Calculations on SrPd3O4 (Pm-3n, No. 223) with DFT (r2SCAN) yield a volume of the unit cell of 199.7 Å³ and a number of atoms in the cell of 16.